formula & space group & case & functional & result \\
\hline
monoclinic Ga$_{2}$O$_{3}$ & - & gallium-magnesium pair ($\mathrm{Ga_{i}}$–$\mathrm{Mg_{Ga}}$) & DFT-r2SCAN & trap level E$_{t}$ − E$_{v}$ (2+/0) 3.25 eV \\
Hf4ZrNbSi4 & P4/m & - & DFT-r2SCAN & atomic volume 18 A^3/atom \\